{"compound": "HgSb2", "space_group": "I41/amd", "system": "(110) surface, 6.2 Å film", "method": "r²SCAN+SOC", "computed E_g [eV]": 0.00}
{"compound": "TaCoIr₂", "space_group": "P4/mmm", "method": "DFT (r2SCAN)", "computed E_g [eV]": 0.00}